First-principles data

formula, space group, theory, remark, result
Zr4TiMg5, "P4/mmm, #123", SevenNet-0 (machine-learned potential), -, unit-cell volume 214.8 Å³; number of formula units Z 1; volume per atom 21.48 Å³
Nb6CuTe, "Pm-3, #200", r2SCAN meta-GGA, -, unit-cell volume 140.2 Å³; number of atoms in the cell 8
ZrV4W, F-43m, PET-OMat-S (machine-learned potential), -, unit-cell volume 368.8 Å³; number of atoms in the cell 24
BeZnSeTe, "Pmm2, #25", r2SCAN meta-GGA, -, unit-cell volume 90.57 Å³; number of formula units Z 1; volume per atom 22.64 Å³
cubic aluminum nitride, "F-43m, #216", AFQMC, -, unit-cell volume 84.36 Å³; number of atoms in the cell 8
La2FeHfS6, Fm-3m, SevenNet-0 (machine-learned potential), -, unit-cell volume (40 atoms) 819.4 Å³
Ga2TeSe, Pnma, rVV10, -, unit-cell volume 466.7 Å³; number of formula units Z 4
PrNi2SiGe, "Cmcm, #63", HSE06 hybrid DFT, not the ground state, unit-cell volume 323.1 Å³; number of formula units Z 4; volume per atom 16.15 Å³
MgAuIn, "F-43m, #216", r2SCAN meta-GGA, -, unit-cell volume 268.8 Å³; number of formula units Z 4; volume per atom 22.40 Å³
Zr2N2ClBr, R3m, SevenNet-l3i5+D3(BJ) (machine-learned potential), -, unit-cell volume (hexagonal axes) 324.6 Å³; number of formula units Z 3
VRhCoIr, "Pmmm, #47", DFT (PBEsol), -, unit-cell volume (4 atoms) 50.27 Å³
AgCuF6, "R-3, #148", DFT (PBEsol), -, unit-cell volume (hexagonal axes) 322.1 Å³; number of atoms in the cell 24